Calculated properties

Q: What does r2SCAN+U give for monoclinic InO6Sr2W [P2_1/c]?
A: The m_e* is 4.40 mₑ.

Q: What does HSE06 give for orthorhombic barium tetrafluorostannate [Amm2]?
A: The m_e* is 0.57 mₑ.

Q: What does r2SCAN give for orthorhombic PTeY [Pnma]?
A: The m_e* is 0.49 mₑ.

Task: estimate the r2SCAN result for pyrochlore Ho2O7Ru2.
Answer: m_e* 1.30 mₑ

Q: What does r2SCAN+U+rVV10 give for CuFe2Cl6 [Cc]?
A: The m_e* is 43.00 mₑ.

Q: What does r2SCAN+rVV10 give for CsUO3Br [P21/m]?
A: The m_e* is 21.00 mₑ.

Q: What does HSE06 with spin-orbit coupling where it matters, over all directions give for hexagonal antimony pentachloride [P6_3/mmc]?
A: The m_e* is 0.48 mₑ.

Task: estimate the r2SCAN+rVV10 result for Pb3Sb2O8 [C2/m] (-3% biaxial strain in the (001) plane).
Answer: m_e* 0.46 mₑ

Task: estimate the HSE12s result for CO2 [Pbcn].
Answer: m_e* 0.70 mₑ

Q: What does r2SCAN+U give for RbLuNiO3 [Cmcm]?
A: The m_e* is 7.00 mₑ.

Q: What does r2SCAN give for tetragonal LiNa2Se4V [I-42m]?
A: The m_e* is 1.28 mₑ.

Q: What does r2SCAN+U+rVV10 give for trigonal Cl6RbRhV [P312]?
A: The m_e* is 10.00 mₑ.

Task: estimate the r2SCAN result for rhombohedral magnesium cyanamide [R-3m] (at 8 GPa).
Answer: m_e* 0.95 mₑ

Q: What does r2SCAN give for B2NP [Pmn21]?
A: The m_e* is 0.61 mₑ.

Q: What does r2SCAN+U give for monoclinic Ca2CoO6Po [P2_1/c]?
A: The m_e* is 0.75 mₑ.

Task: estimate the r2SCAN+rVV10 result for C9H13N5O5 [P21].
Answer: m_e* 29.00 mₑ

Task: estimate the vdW-DF-cx result for a sheet of monoclinic CaI3Tl [P2_1/m] (4L).
Answer: m_e* 1.31 mₑ

Q: What does WC give for cubic AsBa2O6Ta [Fm-3m]?
A: The m_e* is 0.64 mₑ.

Q: What does r2SCAN+U+rVV10 give for tetragonal FI2InV [P4/mmm]?
A: The m_e* is 0.22 mₑ.

Task: estimate the r2SCAN+rVV10 result for triclinic C20H15N2OP [P-1].
Answer: m_e* 17.00 mₑ

Task: estimate the r2SCAN+rVV10 result for C11H13NO2 [C2].
Answer: m_e* 5.00 mₑ

Task: estimate the rVV10 result for triclinic C10H24Cu2N4O8 [P-1] (remark: not the ground state; doubtful: two programs disagree under rVV10).
Answer: m_e* 5.08 mₑ

Q: What does LDA give for thiogallate-type cadmium aluminum selenide?
A: The m_e* is 0.18 mₑ.

Task: estimate the LAK result for cubic Cs2GeI6Sn [Fm-3m] (1/1 superlattice) (remark: doubtful: the gap is so narrow that the bands may be inverted).
Answer: m_e* 0.06 mₑ

Q: What does LDA give for ZnSiCl6 [R-3]?
A: The m_e* is 0.51 mₑ.

Task: estimate the HSE06 result for tetragonal Al2MgTe4 [I-4] (remark: doubtful).
Answer: m_e* 0.27 mₑ

Q: What does HSE06 give for Pb3Zn2S2Se3 [R3m] (remark: doubtful)?
A: The m_e* is 0.31 mₑ.

Q: What does optPBE-vdW give for cubic CoLiSnTi [F-43m]?
A: The m_e* is 4.35 mₑ.

Q: What does PBEsol give for rhombohedral Cl6KNaSn2 [R3]?
A: The m_e* is 0.77 mₑ.

Task: estimate the PBEsol result for rhombohedral I6K2NaY [R3] (remark: doubtful).
Answer: m_e* 2.31 mₑ

Q: What does rev-vdW-DF2 give for GaSeBr7 [Pc] (+2% uniaxial strain along [100], other dimensions held)?
A: The m_e* is 1.81 mₑ.

Task: estimate the r2SCAN+rVV10 result for triclinic C14H26Cl4Hg2N2O4P2S2 [P-1].
Answer: m_e* 2.10 mₑ